DFT results

## Co2Mn0.75V0.25Al in Fm-3m, random alloy
r2SCAN results
average sphere-integrated spin moment magnitude per Co atom: 0.90 μB
average sphere-integrated spin moment magnitude per Mn atom: 3.04 μB
average sphere-integrated spin moment magnitude per V atom: 0.60 μB
average sphere-integrated spin moment magnitude per Al atom: 0.08 μB